crystal & space group & system & theory & W–neighbour distance averaged over the 12 closest atoms [Å] & Mo–neighbour distance averaged over the 12 closest atoms [Å] \\
\hline
MoWAg2CuAl3 & Pm & 2 + 2 superlattice & r2SCAN & 2.781 & 2.786 \\